First-principles data

At the r2SCAN level, gadolinium yttrium oxide (Gd3YO6) (R-3, #148) shows a percentage of the positive CTE contribution offset by negative-Grüneisen modes at 300 K (r2SCAN) of 3 % and a mean linear thermal expansion coefficient at 300 K within the full quasi-harmonic approximation (r2SCAN) of 6.8 ×10⁻⁶ K⁻¹.

At the r2SCAN level, Cu3Mg2SbO6 (R-3c, #167) shows a percentage of the positive CTE contribution offset by negative-Grüneisen modes at 300 K (r2SCAN) of 0.00 % and a mean linear thermal expansion coefficient at 300 K within the full quasi-harmonic approximation (r2SCAN) of 7.1 ×10⁻⁶ K⁻¹.

At the r2SCAN level, gamma-Y2Si2O7 (P2_1/c, #14) shows a percentage of the positive CTE contribution offset by negative-Grüneisen modes at 300 K (r2SCAN) of 52 % and a mean linear thermal expansion coefficient at 300 K within the full quasi-harmonic approximation (r2SCAN) of 1.6 ×10⁻⁶ K⁻¹. Experimentally, Y2Si2O7 (P21/c) has a linear thermal expansion coefficient of 3.9 10⁻⁶/K (γ, ceramic, 300 to 1527 K).